Computed values

At the r²SCAN+U+rVV10 level, CoHfCl6 in P-31c, #163 shows a density of 3.83 g/cm³ and an energy above competing phases of -5 meV/atom.

According to VASP (PBE+U), Li–O in 30 nm of Al1Ga17In18N36 has a level above the valence edge of 0.6955 eV, a barrier to electron capture of 0.0783 eV and a log10 of the SRH lifetime of -8.88 s.

At the SevenNet-0 (machine-learned potential) level, SnSi9 in I-4, #82 (at the lattice parameters of GeSi9) shows a lowest optical phonon at the zone centre (negative if imaginary) of 114.7 cm⁻¹.

At the PBEsol level, γ′-TiCo3 (remark: metallic, and in good metals electrons carry most of the heat) shows a Debye mean of the sound speeds of 4.01 km/s, a highest sound speed in any direction of 7.38 km/s, a lowest sound speed in any direction of 2.71 km/s, an acoustic impedance of a polycrystal of 57.4 MRayl and a least lattice thermal conductivity at 300 K by Cahill's model of 1.28 W/(m K).